Calculated properties

* Li2MgTl (space group F-43m): r²SCAN density ρ 5.14 g/cm^3, E_coh per atom 1.99 eV atom⁻¹, D(E_F) 0.275 per eV per atom
* ZrTiSi (zirconium titanium silicide) (space group I4/mmm, No. 139): r2SCAN+rVV10 density ρ 5.25 g/cm^3, E_coh per atom 6.07 eV atom⁻¹, D(E_F) 0.503 per eV per atom
* Bi2Te (space group P-3m1): r2SCAN+rVV10 density ρ 8.63 g/cm^3, ΔE vs. competing phases 5 meV per atom, E_coh per atom 2.68 eV atom⁻¹, D(E_F) 0.04 per eV per atom
* Rb2I3Br3 (space group P21/m, No. 11): r2SCAN+rVV10 density ρ 4.36 g/cm^3, ΔE vs. competing phases 2 meV per atom, E_coh per atom 2.36 eV atom⁻¹
* CoBeB (cobalt beryllium boride) (space group P4/nmm, No. 129): GGA-PBE density ρ 5.71 g/cm^3, ΔE vs. competing phases 33 meV per atom, E_coh per atom 5.26 eV atom⁻¹, D(E_F) 0.27 per eV per atom
* TiTaC2 (titanium tantalum carbide) (space group P4/mmm, No. 123): r²SCAN density ρ 9.85 g/cm^3, ΔE vs. competing phases -1 meV per atom, E_coh per atom 7.87 eV atom⁻¹, D(E_F) 0.29 per eV per atom
* cesium auride (space group P63/mmc, No. 194): GGA-PBE density ρ 5.17 g/cm^3, ΔE vs. competing phases 32 meV per atom, E_coh per atom 2.17 eV atom⁻¹, D(E_F) 0.28 per eV per atom; vs measured: CsAu (CsCl type, Pm-3m): density 7.065 g/cm³
* beryllium fluoride (space group I-43m, No. 217): r²SCAN density ρ 1.63 g/cm^3, ΔE vs. competing phases 15 meV per atom, E_coh per atom 5.34 eV atom⁻¹; vs measured: BeF2 (amorphous, glass): density 1.99 g/cm³; BeF2 (phase not stated): cohesive energy 359.4 kcal/mol, or 5.195 eV per atom
* Na3LiTi2O6 (sodium lithium titanium oxide) (space group C2/m, No. 12): r²SCAN density ρ 3.58 g/cm^3, E_coh per atom 5.32 eV atom⁻¹
* RbTlBaCr2O8 (space group R3m, No. 160): r2SCAN+rVV10 density ρ 5.26 g/cm^3, E_coh per atom 4.98 eV atom⁻¹
* Sc2SnB2 (scandium tin boride) (space group P-6m2, No. 187): r²SCAN density ρ 5.09 g/cm^3, E_coh per atom 5.49 eV atom⁻¹, D(E_F) 0.584 per eV per atom
* CaP5 (calcium phosphide) (space group P-1, No. 2): r²SCAN density ρ 2.55 g/cm^3, E_coh per atom 3.57 eV atom⁻¹, D(E_F) 0.184 per eV per atom
* Cs12Ag6F19 (cesium silver fluoride) (space group P21/m, No. 11): r²SCAN density ρ 5.05 g/cm^3, ΔE vs. competing phases 44 meV per atom, E_coh per atom 3.41 eV atom⁻¹
* InO(OH) (space group Pmn21): r2SCAN+rVV10 density ρ 6.18 g/cm^3, ΔE vs. competing phases -10 meV per atom, E_coh per atom 4.30 eV atom⁻¹; vs measured: density 6.25 g/cm³ (X-ray density)
* BaSrIn2Ge2 (barium strontium indium germanide) (space group P63/mmc, No. 194): r²SCAN density ρ 5.62 g/cm^3, ΔE vs. competing phases 13 meV per atom, E_coh per atom 3.34 eV atom⁻¹, D(E_F) 0.19 per eV per atom
* AgPbMgF5 (silver lead magnesium fluoride) (space group Pbcn, No. 60): r²SCAN density ρ 6.75 g/cm^3, ΔE vs. competing phases 5 meV per atom, E_coh per atom 4.16 eV atom⁻¹
* intermetallic Sc2Zr2NbGa3 (space group I4/m, No. 87): GGA-PBE density ρ 6.15 g/cm^3, E_coh per atom 4.94 eV atom⁻¹, D(E_F) 1.06 per eV per atom
* orthorhombic germanium monoselenide: optB86b-vdW density ρ 5.42 g/cm^3, ΔE vs. competing phases 8 meV per atom; vs measured: density 5.6 g/cm³
* NiMnRh2O6 (space group R3): r2SCAN+U density ρ 6.85 g/cm^3, ΔE vs. competing phases 6 meV per atom
* WMoB (space group P3m1): GGA-PBEsol density ρ 12.69 g/cm^3, average distance from each atom to its closest neighbor 2.154 Å, cell parameter a 3.059 Å, c lattice constant 4.693 Å, avg. NN distance at the B site (6 neighbors) 2.156 Å
* Na2MnReO6 (space group P-1): r²SCAN density ρ 5.99 g/cm^3, ΔE vs. competing phases 79 meV per atom, E_coh per atom 4.94 eV atom⁻¹, D(E_F) 0.09 per eV per atom
* Ta3V2B2 (tantalum vanadium boride) (space group Cmmm, No. 65): r²SCAN density ρ 12.25 g/cm^3, ΔE vs. competing phases 110 meV per atom, E_coh per atom 7.02 eV atom⁻¹, D(E_F) 0.73 per eV per atom
* FeTi3O8 (iron titanium oxide) (space group Cmmm, No. 65): r2SCAN+U density ρ 4.36 g/cm^3
* K2PdSb2 (potassium palladium antimonide) (space group Cmcm, No. 63): r2SCAN+rVV10 density ρ 4.44 g/cm^3, ΔE vs. competing phases -12 meV per atom, E_coh per atom 2.95 eV atom⁻¹
* Cs2SnAs2 (cesium tin arsenide) (space group Ibam, No. 72): GGA-PBE density ρ 4.25 g/cm^3, ΔE vs. competing phases -40 meV per atom, E_coh per atom 2.56 eV atom⁻¹
* intermetallic RePt (space group Pmma, No. 51): GGA-PBE density ρ 21.00 g/cm^3, ΔE vs. competing phases 99 meV per atom, E_coh per atom 6.75 eV atom⁻¹, D(E_F) 0.90 per eV per atom
* Ni4Ge3P9 (space group Cm), no spin: r²SCAN density ρ 4.93 g/cm^3, E_coh per atom 4.07 eV atom⁻¹, D(E_F) 0.284 per eV per atom
* LiAs5O12 (space group P21/m): r2SCANh density ρ 4.88 g/cm^3, ΔE vs. competing phases 36 meV per atom
* Na3VSeS3 (space group Cmc21): r2SCAN+rVV10 density ρ 2.77 g/cm^3, ΔE vs. competing phases 17 meV per atom, E_coh per atom 3.72 eV atom⁻¹
* ZrBrCl2 (space group Cmcm, No. 63): optB86b-vdW density ρ 3.63 g/cm^3, ΔE vs. competing phases 10 meV per atom, D(E_F) 0.30 per eV per atom
* NaN2 (sodium nitride) (space group P4/mmm, No. 123): r²SCAN density ρ 2.23 g/cm^3, E_coh per atom 3.69 eV atom⁻¹, D(E_F) 0.461 per eV per atom
* fluorite-type platinum dialuminide: r2SCAN+rVV10 density ρ 8.10 g/cm^3, ΔE vs. competing phases -19 meV per atom, E_coh per atom 5.46 eV atom⁻¹, D(E_F) 0.38 per eV per atom; vs measured: density 7.963 g/cm³ (X-ray)